Simulation summary

* Ni-Pd-Cu compound NiPd6Cu2 (Fmmm): r2SCAN meta-GGA site moments (Ni) 1.22 μB